Calculated properties

compound  space group  method  bulk modulus [GPa]
B₇PSb₆  I4̄m2, tetragonal  SevenNet-0 (machine-learned potential)  117
Ca₂NbO₃N  Cmc2₁, orthorhombic  r2SCAN  113